DFT results

hexagonal zinc(0001) grown on tetragonal BST50(110) [perovskite (100)]
functional: r²SCAN+rVV10
d_min (film–substrate): 1.95 Å
interface dipole Δ: 2.25 eV